Zn3CoN (P4/mmm) was studied in DFT-PBEsol (remark: doubtful: the cell and its end members may not have kept one structure), where its Co₄N–Zn₄N mixing energy (Pm3̄m endmembers as reference) equals -53.37 meV/atom.